Simulation summary

r2SCAN meta-GGA run on orthorhombic Ba4Pt3Ga (space group Pmm2) finished: E_above_hull = 78 meV per atom, atomisation energy per atom = 4.27 eV/atom, D(EF) = 0.49 per eV per atom, bare linear specific-heat coefficient γb = 9.28 mJ/(mol K²), density ρ = 7.98 g cm⁻³, SOC-corrected formation energy = -0.719 eV/atom
r2SCAN meta-GGA run on tetragonal LaAgZnGe2 (space group I-4m2) finished: E_above_hull = 23 meV per atom, atomisation energy per atom = 3.71 eV/atom, D(EF) = 0.48 per eV per atom, bare linear specific-heat coefficient γb = 5.60 mJ/(mol K²), density ρ = 7.44 g cm⁻³
r2SCAN meta-GGA run on orthorhombic Ba2PdCuSn4 (space group Amm2) finished: E_above_hull = 10 meV per atom, atomisation energy per atom = 3.76 eV/atom, D(EF) = 0.42 per eV per atom, bare linear specific-heat coefficient γb = 8.00 mJ/(mol K²), density ρ = 6.88 g cm⁻³, SOC-corrected formation energy = -0.626 eV/atom
r2SCAN meta-GGA run on rhombohedral PdAl4Si (space group R-3m) finished: E_above_hull = 28 meV per atom, atomisation energy per atom = 4.16 eV/atom, D(EF) = 0.30 per eV per atom, bare linear specific-heat coefficient γb = 4.20 mJ/(mol K²), density ρ = 3.84 g cm⁻³